Computed values

crystal  space group  theory  Eg (r2SCAN+SOC) [eV]
AgGaP2S6  Pbca, #61  r2SCAN+SOC  2.61
Tl3Bi2SbSe6  C2/m, #12  r2SCAN+SOC  0.19
Hg3CdS4 (mercury cadmium sulfide)  Pmn2_1, #31  r2SCAN+SOC  0.27
SrGe7P12  R-3, #148  r2SCAN+SOC  1.24